Calculated properties

formula  space group  system  method  result
K3Nb3O6(BO3)2  P31m  -  r2SCAN  electron effective mass m* 0.78 mₑ
BaGdO₂  #12  -  HSE06  total magnetic moment per atom 1.76 Bohr magnetons per atom
BaSi4O9  P-6c2  electrons  HSE06 with spin–orbit coupling  maximum PF/τ at 600 K with a Seebeck coefficient of at least 100 μV/K in magnitude 9.1 ×10¹⁰ W/(m K² s); maximum PF/τ at 900 K with a Seebeck coefficient of at least 100 μV/K in magnitude 19 ×10¹⁰ W/(m K² s)
CaHg₂  #191  -  r2SCAN  Hg–Hg nearest-neighbor distance 2.85 angstrom; minimum Ca–Hg interatomic distance 3.37 angstrom